First-principles data

tetragonal HoRu₂Si₂ in I4/mmm, #139 / PBEsol, quasi-harmonic to first order / linear thermal expansivity α averaged from 300 K to 1000 K using the PBEsol functional: 7.4 ×10⁻⁶ K⁻¹ / direction-averaged linear CTE at 300 K from PBEsol: 6.8 ×10⁻⁶ K⁻¹ / GGA-PBEsol mean Grüneisen coefficient at 300 K: 1.46 / isochoric thermal pressure coefficient at 300 K calculated with the PBEsol functional: 3.35 MPa/K
hexagonal LaMg₄Cu in P6̄2m, #189 / PBEsol, quasi-harmonic to first order / linear thermal expansivity α averaged from 300 K to 1000 K using the PBEsol functional: 18.2 ×10⁻⁶ K⁻¹ / direction-averaged linear CTE at 300 K from PBEsol: 17.5 ×10⁻⁶ K⁻¹ / GGA-PBEsol mean Grüneisen coefficient at 300 K: 1.34 / isochoric thermal pressure coefficient at 300 K calculated with the PBEsol functional: 2.35 MPa/K
orthorhombic Y₃Os in Pnma, #62 / PBEsol, quasi-harmonic to first order / linear thermal expansivity α averaged from 300 K to 1000 K using the PBEsol functional: 8.9 ×10⁻⁶ K⁻¹ / direction-averaged linear CTE at 300 K from PBEsol: 8.6 ×10⁻⁶ K⁻¹ / GGA-PBEsol mean Grüneisen coefficient at 300 K: 1.10 / isochoric thermal pressure coefficient at 300 K calculated with the PBEsol functional: 1.76 MPa/K
trigonal Mo₂Zn₉Al₃ in P3̄m1, #164 / PBEsol, quasi-harmonic to first order / linear thermal expansivity α averaged from 300 K to 1000 K using the PBEsol functional: 12.1 ×10⁻⁶ K⁻¹ / direction-averaged linear CTE at 300 K from PBEsol: 11.5 ×10⁻⁶ K⁻¹ / GGA-PBEsol mean Grüneisen coefficient at 300 K: 1.55 / isochoric thermal pressure coefficient at 300 K calculated with the PBEsol functional: 3.83 MPa/K
filled skutterudite CaOs₄Sb₁₂ in Im3̄, #204 / PBEsol, quasi-harmonic to first order / linear thermal expansivity α averaged from 300 K to 1000 K using the PBEsol functional: 10.5 ×10⁻⁶ K⁻¹ / direction-averaged linear CTE at 300 K from PBEsol: 10.1 ×10⁻⁶ K⁻¹ / GGA-PBEsol mean Grüneisen coefficient at 300 K: 1.90 / isochoric thermal pressure coefficient at 300 K calculated with the PBEsol functional: 3.24 MPa/K
SrNi2P4 in Fddd / PBEsol, quasi-harmonic to first order / linear thermal expansivity α averaged from 300 K to 1000 K using the PBEsol functional: 11.3 ×10⁻⁶ K⁻¹ / direction-averaged linear CTE at 300 K from PBEsol: 10.2 ×10⁻⁶ K⁻¹ / GGA-PBEsol mean Grüneisen coefficient at 300 K: 1.50 / isochoric thermal pressure coefficient at 300 K calculated with the PBEsol functional: 3.34 MPa/K
trigonal IrSn₄ in P3₁21, #152 / PBEsol, quasi-harmonic to first order / linear thermal expansivity α averaged from 300 K to 1000 K using the PBEsol functional: 11.2 ×10⁻⁶ K⁻¹ / direction-averaged linear CTE at 300 K from PBEsol: 10.9 ×10⁻⁶ K⁻¹ / GGA-PBEsol mean Grüneisen coefficient at 300 K: 1.67 / isochoric thermal pressure coefficient at 300 K calculated with the PBEsol functional: 2.95 MPa/K
cubic La₃S₄ in I4̄3d, #220 / PBEsol, quasi-harmonic to first order / linear thermal expansivity α averaged from 300 K to 1000 K using the PBEsol functional: 14.8 ×10⁻⁶ K⁻¹ / direction-averaged linear CTE at 300 K from PBEsol: 14.1 ×10⁻⁶ K⁻¹ / GGA-PBEsol mean Grüneisen coefficient at 300 K: 2.01 / isochoric thermal pressure coefficient at 300 K calculated with the PBEsol functional: 3.48 MPa/K; vs expt.: linear thermal expansion coefficient 11.4 10⁻⁶/K, Grüneisen parameter 2 (high-temperature value)
tetragonal La₂Yb₂Sb₃ in I4̄, #82 / PBEsol, quasi-harmonic to first order / linear thermal expansivity α averaged from 300 K to 1000 K using the PBEsol functional: 13.6 ×10⁻⁶ K⁻¹ / direction-averaged linear CTE at 300 K from PBEsol: 13.3 ×10⁻⁶ K⁻¹ / GGA-PBEsol mean Grüneisen coefficient at 300 K: 1.48 / isochoric thermal pressure coefficient at 300 K calculated with the PBEsol functional: 2.08 MPa/K